Calculated properties

crystal, space group, method, result
Au2AgSc3, P-3m1, r2SCAN, DOS(E_F) (with SOC) 0.66 per eV per atom
NiCoHf4, I422, r2SCAN, DOS(E_F) (with SOC) 0.66 per eV per atom; cohesion energy calculated with SO coupling 5.81 eV per atom
Hf3Rh4Cu, Pmmm, r2SCAN, DOS(E_F) (with SOC) 0.28 per eV per atom; cohesion energy calculated with SO coupling 6.22 eV per atom
Pt4ScYSi2, Amm2, r2SCAN, DOS(E_F) (with SOC) 0.27 per eV per atom; cohesion energy calculated with SO coupling 5.93 eV per atom
BiAl2Ca5, I4/mcm, r2SCAN, DOS(E_F) (with SOC) 0.61 per eV per atom
RuTe2, C2/m, r2SCAN+rVV10, DOS(E_F) (with SOC) 0.25 per eV per atom
Al16Pt9Sr2, Immm, r2SCAN, DOS(E_F) (with SOC) 0.30 per eV per atom
BiPt4Pd4, I4/mmm, r2SCAN, DOS(E_F) (with SOC) 0.85 per eV per atom
Sc6SnAs3P2, C2/m, r2SCAN, DOS(E_F) (with SOC) 0.22 per eV per atom
Zn3HfMg2, P4/mmm, r2SCAN, DOS(E_F) (with SOC) 0.35 per eV per atom; cohesion energy calculated with SO coupling 2.45 eV per atom
SrMgPtAg, R3m, r2SCAN, DOS(E_F) (with SOC) 0.34 per eV per atom
Sn3Lu5, P63/mcm, r2SCAN, DOS(E_F) (with SOC) 0.50 per eV per atom
RhNiAc4Br2, P2/m, r2SCAN+rVV10, DOS(E_F) (with SOC) 0.51 per eV per atom
AlIr2La2, Cmce, r2SCAN, DOS(E_F) (with SOC) 0.80 per eV per atom; cohesion energy calculated with SO coupling 5.65 eV per atom
MgIr2Ge2, P4/nmm, r2SCAN, DOS(E_F) (with SOC) 0.30 per eV per atom
PtWNb14, Cmmm, r2SCAN, DOS(E_F) (with SOC) 0.89 per eV per atom; cohesion energy calculated with SO coupling 6.47 eV per atom